First-principles data

Task: estimate the r2SCAN+rVV10 result for amorphous In49Sn37Si14 oxide (remark: a learned potential made the glass).
Answer: κ_min (Cahill-Pohl, 300 K) 0.92 W m⁻¹ K⁻¹, Cahill–Pohl κ_min in the high-temperature limit 1.0 W m⁻¹ K⁻¹, longitudinal acoustic velocity 5.04 km/s and shear wave speed 2.58 km/s